r²SCAN+rVV10 with HSE06 band edges gives Fm-3m Ir(110) on R-3m B6P(01-12) (remark: this method failed a lab check: a barrier's change between two metals on one substrate) an electron barrier of 1.50 eV and a hole barrier of 1.70 eV.
GW (G0W0@r²SCAN) gives zircon-type NdVO4 (remark: 4f levels left out) a calculated least direct gap of 5.25 eV, a quasiparticle weight at valence top of 0.75 and a quasiparticle weight at conduction bottom of 0.77. In experiments on NdVO4 (I41/amd), the optical gap is 3.72 eV (zircon, single crystal, 298 K, direct, from Urbach-edge fit, optical absorption).